According to r2SCAN, Li₃In₂AlSn₃ in P3m1 has a magnetization M of 0.00 μ_B/atom. According to r²SCAN+rVV10, Mn₃OsO₆ in R3 has a magnetization M of 1.10 μ_B/atom. According to r2SCAN, Li₂NbSbO₆ in P-1 has a magnetization M of 0.00 μ_B/atom. At the r²SCAN+U+rVV10 level, MnCr₂O₈ in P-3 (remark: the magnetic order is undecided) shows a magnetization M of 0.27 μ_B/atom. At the r2SCAN level, BaIn₂Mo₂O₈ in R-3m shows a magnetization M of 0.00 μ_B/atom. At the r2SCAN level, ZrPtAl in P-62m shows a magnetization M of 0.00 μ_B/atom. At the PBE level, Ti₅Te₄ in I4/m shows a magnetization M of 0.00 μ_B/atom. At the r²SCAN+rVV10 level, CsHgScSe₃ in P2₁/m shows a magnetization M of 0.00 μ_B/atom.